Simulation summary

With r2SCAN+rVV10, we obtain for monoclinic GeKPrSe4 (P2_1) a quadrupole coupling size (Ge) of 10.8 MHz and a highest NQR line (Ge) of 1.73 MHz. Calculations on HoCr4Al8 (I4/mmm) with r²SCAN yield a largest spin moment within a sphere without 4f moments of 2.87 μB and a best other order less best altermagnet of -205 meV per magnetic atom. Calculations on monoclinic As20MgSi16 (C2/m) with HSE06 yield a calculated band gap of 0.66 eV. Calculations on orthorhombic CrNi5Pt2 (Pbam) with r²SCAN yield a field gradient Vzz (Cr) of 2.02 ×10²¹ V/m², a field gradient's asymmetry (Cr) of 0.04, a quadrupole coupling size (Cr) of 7.32 MHz and a highest NQR line (Cr) of 3.66 MHz. Calculations on hexagonal ordered Ba0.5Sr0.5Pd2Sn (P-6m2) with r²SCAN yield an absorption of a small sphere in water (400 to 700 nm) of 35 μm²/μm³ and an absorption of a small sphere in water (700 to 1350 nm) of 4.4 μm²/μm³. With r²SCAN, we obtain for Mg3RhSn (Cmcm) an elastic constant (C44) of 34.9 GPa, an elastic constant (C55) of 54.5 GPa and an elastic constant (C66) of 31.1 GPa. With r²SCAN, we obtain for the (110) surface of SrLaFeO4 (I4mm) a surface ionization energy of 4.68 eV. Calculations on NiAs-type IrSn (P63/mmc) with LDA (remark: doubtful: it includes the strain energy of another functional's geometry) yield a formation energy of -0.09 eV/atom. Calculations on hexagonal C3Sr3Te (P-6m2) with HSE06 yield a calculated least direct gap of 2.36 eV, a calculated band gap with spin-orbit coupling of 1.59 eV and a calculated least direct gap with spin-orbit coupling of 2.23 eV. With r2SCAN+rVV10, we obtain for trigonal CdCl6RhTl (P312) an electron density of states mass of 2.2 m_e, an effective density of conduction states at 300 K of 7.9e+19 per cm³, a distance to the next conduction band of 0.37 eV, a hole mass of 2.6 m_e, a hole density of states mass of 5.0 m_e and an effective density of valence states at 300 K of 2.8e+20 per cm³. With r²SCAN, we obtain for Ba3Mg3Ag8 (Immm) a mean Bader basin volume (Ba) of 27.5 Å³, a mean Bader basin volume (Mg) of 11.9 Å³ and a mean Bader basin volume (Ag) of 29.6 Å³. Calculations on monoclinic InMg3Sn (P2_1/m) with r²SCAN yield a width of hyperbolic range of 0.00 eV and a mean interband ε2 from 800 to 2500 nm of 79. Calculations on monoclinic B2BaS4 (Cc) with PBEsol, on the structure from r2SCANh, of the electrons alone, at long wavelengths yield a refractive index in PBEsol of 2.222 and a birefringence in PBEsol of 0.172. Calculations on trigonal C2Cs2Pt (P-3m1) with r²SCAN yield a mean phonon frequency (Cs) of 55 cm-1, a mean phonon frequency (Pt) of 98 cm-1 and a mean phonon frequency (C) of 641 cm-1. Calculations on TlAsTeO6 (P312) with r²SCAN yield a volume of 15.5 Å³/atom. Calculations on tetragonal CsNdS4 (P4/nbm) with r2SCAN+rVV10 (remark: 4f levels left out) yield a calculated band gap of 1.41 eV.